silver beryllium aluminum oxide (AgBe2AlO4) (space group P-3m1) was studied in HSE06, where its theoretical bandgap energy equals 3.49 eV.

the Cr-Co-Ir compound Cr13CoIr2 (space group P4/mmm) (at the lattice parameters of Fe13CoIr2) was studied in vdW-DF2 (remark: doubtful), where its theoretical bandgap energy equals 0.00 eV.